crystal & symmetry & theory & correction by AFQMC to the cohesive energy [eV per atom] \\
\hline
CaTi(BO$_3$)$_2$ & #148 & AFQMC on cohesion (against r2SCAN) & -0.11 \\